- La3Mg2Ag3In (Amm2): r2SCAN ΔE_hull 9 meV atom⁻¹, cohesive energy per atom 3.27 eV/atom, DOS at E_F 0.90 per eV per atom, Sommerfeld parameter γ from the bare DOS at E_F 18.99 mJ/(mol K²), mass density 6.40 g/cc
- BaCaTe₄ (P4/nbm): r2SCAN+rVV10 vibrational entropy at 50 K 54.0 J/(mol K), vibrational entropy at 100 K 127.2 J/(mol K), vibrational entropy at 200 K 220.8 J/(mol K), vibrational entropy at 298 K 278.4 J/(mol K), vibrational entropy at 600 K 382.2 J/(mol K), vibrational entropy at 1000 K 458.4 J/(mol K)
- body-centered cubic molybdenum: r2SCAN with the coupling to phonons r2SCAN electronic specific heat coefficient γ, including any spin-orbit correction 1.82 mJ/(mol K²); vs experiment: Sommerfeld coefficient = 1.83 mJ/(mol K²)
- CeCoS₃Tl (P2₁/m): r2SCAN+rVV10 ΔE_hull 70 meV atom⁻¹, cohesive energy per atom 4.70 eV/atom, DOS at E_F 0.92 per eV per atom, Sommerfeld parameter γ from the bare DOS at E_F 13.02 mJ/(mol K²), mass density 5.46 g/cc, spin-orbit-corrected formation energy per atom -1.171 eV/atom
- Sr2PtPd (Fm-3m): PBEsol lowest ω_opt(Γ) (< 0 if imaginary) 58.45 1/cm, direction-averaged CLTE at room temperature 16.62 ×10⁻⁶ K⁻¹, Grüneisen constant γ at room temperature 1.697, heat capacity at constant pressure (300 K) 101.08 J/(mol K), S(298.15 K) 197.28 J/(mol K)
- Ba₂CuO₆Te (I4/mmm): r2SCAN vibrational entropy at 50 K 19 J/(mol K), vibrational entropy at 100 K 70 J/(mol K), vibrational entropy at 200 K 167 J/(mol K), vibrational entropy at 298 K 242 J/(mol K), vibrational entropy at 600 K 398 J/(mol K), vibrational entropy at 1000 K 521 J/(mol K)
- AgHf₈Ni₃ (P4/mmm): r2SCAN ΔE_hull 40 meV atom⁻¹, cohesive energy per atom 5.88 eV/atom, DOS at E_F 0.66 per eV per atom, Sommerfeld parameter γ from the bare DOS at E_F 18.6 mJ/(mol K²), mass density 12.86 g/cc, spin-orbit-corrected formation energy per atom -0.243 eV/atom
- CdSnAsP (I212121): r2SCAN+rVV10 vibrational entropy at 50 K 23.6 J/(mol K), vibrational entropy at 100 K 56.8 J/(mol K), vibrational entropy at 200 K 108.4 J/(mol K), vibrational entropy at 298 K 144.4 J/(mol K), vibrational entropy at 600 K 211.2 J/(mol K), vibrational entropy at 1000 K 261.6 J/(mol K)
- CaTe₅Y₄ (I4/m): r2SCAN+rVV10 ΔE_hull 36 meV atom⁻¹, cohesive energy per atom 4.82 eV/atom, DOS at E_F 0.50 per eV per atom, Sommerfeld parameter γ from the bare DOS at E_F 11.9 mJ/(mol K²), mass density 5.86 g/cc, spin-orbit-corrected formation energy per atom -1.602 eV/atom
- 1T-VTe2 (P-3m1), -0.5% uniaxial strain along [0001]: PBEsol+DMFT Sommerfeld coefficient γ 15.270 mJ/(mol K²)
- CuTe₈V₄(001) (F4̄3m), t_film = 5.4 Å: PBEsol+DMFT Sommerfeld coefficient γ 165.8 mJ/(mol K²)
- AuRh₂Zn₃ (Cmmm): PBEsol+DMFT Sommerfeld coefficient γ 2.658 mJ/(mol K²)